| compound | space group | functional | remark | result | measured |
|---|---|---|---|---|---|
| Al (aluminum) | Fm3̄m, no. 225 | r2SCAN | - | density 2.80 g/cm³; energy above competing phases 0 meV/atom; states at Fermi level 0.37 per eV per atom | density 2.7 g/cm³ (cast) |
| amorphous Se₃₅Sb₂₈Si₂₇Te₁₀ | - | r2SCAN+rVV10 | a learned potential made the glass | density 4.42 g/cm³ | - |